Computed values

We ran PBE on MnP-type NiSi in Pnma and found that its conventional cell volume (8 atoms) is 98.40 Å³ and its volume per atom is 12.30 Å³.

We ran LDA on Li4MgP2 in Cmmm and found that its unit-cell volume (14 atoms) is 220.6 Å³.